Within DFT-r2SCAN, TiGaSi (Cmcm, #63) (under biaxial strain of +1.2% in the (001) plane) is found to have a min. optical phonon freq. at Γ (imag. as negative) of 104.0 cm⁻¹.
CsScBiH (P3m1, #156) was studied in PET-MAD-S 1.6 (machine-learned potential), where its min. optical phonon freq. at Γ (imag. as negative) equals 56.86 cm⁻¹.